formula  symmetry  theory  K_HSE06 [GPa]  shear modulus (HSE06) [GPa]  HSE06 Young's modulus [GPa]
Na₂UO₄  P2/m, #10  DFT-HSE06  42  26  64